DFT results

Crystal & Symmetry & Functional & Volume of the conventional unit cell [Å³] & Number of formula units Z \\
\hline
Rb2Ag2HfTe4 & C222 & PBEsol & 602.7 & 2 \\